DFT results

compound & space group & theory & result \\
\hline
Ta8Nb3W2 & P-1 & r2SCAN meta-GGA & elastic constant C$_{44}$ 64.2 GPa; elastic constant C$_{55}$ 62.8 GPa; elastic constant C$_{66}$ 65.4 GPa; elastic constant C$_{14}$ -5.9 GPa; elastic constant C$_{15}$ 3.2 GPa; elastic constant C$_{16}$ -2.5 GPa \\
WIr5Al4 & P4/mmm & r2SCAN meta-GGA & elastic constant C$_{11}$ 500 GPa; elastic constant C$_{12}$ 141 GPa; elastic constant C$_{13}$ 203 GPa; elastic constant C$_{33}$ 369 GPa; elastic constant C$_{44}$ 173 GPa; elastic constant C$_{66}$ 150 GPa \\
TaV2Ga & P4/mmm & r2SCAN meta-GGA & elastic constant C$_{11}$ 272 GPa; elastic constant C$_{12}$ 44.0 GPa; elastic constant C$_{13}$ 113 GPa; elastic constant C$_{33}$ 205 GPa; elastic constant C$_{44}$ 126 GPa; elastic constant C$_{66}$ 64.8 GPa \\
LaPdZn$_{3}$ & Cmcm, no. 63 & r2SCAN meta-GGA & elastic constant C$_{44}$ 27.7 GPa; elastic constant C$_{55}$ 45.7 GPa; elastic constant C$_{66}$ 29.5 GPa \\
BaNiTiS$_{3}$ & Cmcm, no. 63 & r2SCAN meta-GGA & elastic constant C$_{11}$ 150 GPa; elastic constant C$_{12}$ 49.6 GPa; elastic constant C$_{13}$ 27.1 GPa; elastic constant C$_{22}$ 126 GPa; elastic constant C$_{23}$ 41.0 GPa; elastic constant C$_{33}$ 174 GPa \\
VO$_{2}$ & I4/m, no. 87 & r²SCAN+U & elastic constant C$_{11}$ 171 GPa; elastic constant C$_{12}$ 144 GPa; elastic constant C$_{13}$ 102 GPa; elastic constant C$_{33}$ 311 GPa; elastic constant C$_{44}$ 88.3 GPa; elastic constant C$_{66}$ 44.9 GPa \\
BaMg$_{2}$Ga$_{2}$N$_{4}$ & Cm, no. 8 & r2SCAN meta-GGA & elastic constant C$_{11}$ 214 GPa; elastic constant C$_{12}$ 79.5 GPa; elastic constant C$_{13}$ 79.7 GPa; elastic constant C$_{22}$ 256 GPa; elastic constant C$_{23}$ 80.9 GPa; elastic constant C$_{33}$ 213 GPa \\
YRu$_{2}$B$_{2}$ & Fddd, no. 70 & r2SCAN meta-GGA & elastic constant C$_{11}$ 267 GPa; elastic constant C$_{12}$ 155 GPa; elastic constant C$_{13}$ 177 GPa; elastic constant C$_{22}$ 333 GPa; elastic constant C$_{23}$ 104 GPa; elastic constant C$_{33}$ 259 GPa \\
Gd$_{2}$ZnO$_{4}$ & C2/m, no. 12 & r2SCAN meta-GGA & elastic constant C$_{46}$ -14.3 GPa \\
Lu$_{5}$GaS$_{9}$ & P-1, no. 2 & r2SCAN meta-GGA & elastic constant C$_{45}$ -1.9 GPa; elastic constant C$_{46}$ 2.0 GPa; elastic constant C$_{56}$ -0.3 GPa \\
Ag2CrV2S6 & C2/m & r2SCAN meta-GGA & elastic constant C$_{46}$ 0.6 GPa \\
Sr5Bi2OS & P4/mmm & r²SCAN+rVV10 & elastic constant C$_{11}$ 88.9 GPa; elastic constant C$_{12}$ 19.4 GPa; elastic constant C$_{13}$ 22.4 GPa; elastic constant C$_{33}$ 89.0 GPa; elastic constant C$_{44}$ 25.5 GPa; elastic constant C$_{66}$ 31.3 GPa \\